With r²SCAN, we obtain for monoclinic TlAg5F6 (C2/m, No. 12) a r2SCAN band gap before spin-orbit correction of 1.49 eV.
Calculations on NaH2AsO4·H2O (P212121) with r²SCAN yield a r2SCAN band gap before spin-orbit correction of 4.86 eV.